PbMn19O20 (I4/m) / r2SCAN+U / density 5.75 g/cm³ / energy above competing phases 48 meV/atom